First-principles data

According to r²SCAN, orthorhombic SrFe2OS2 (space group Pmmn) has a 1D u_rms(Sr) at 298 K of 0.100 Å, a 1D u_rms(Fe) at 298 K of 0.098 Å, a 1D u_rms(O) at 298 K of 0.100 Å and a 1D u_rms(S) at 298 K of 0.095 Å.